Rb2Cu3RhF12 in R-3m / r2SCAN+U / number of electrons in occupied 2p states per F atom: 5.7 / occupied F 2p band centre relative to the VBM: -3.62 eV
Hf5Si4 in P63/mcm / r²SCAN / number of electrons in occupied 5d states per Hf atom: 3.2 / normalized first moment of the occupied Hf 5d projected density of states about EF: -2.37 eV / number of electrons in occupied 3p states per Si atom: 2.9 / normalized first moment of the occupied Si 3p projected density of states about EF: -3.08 eV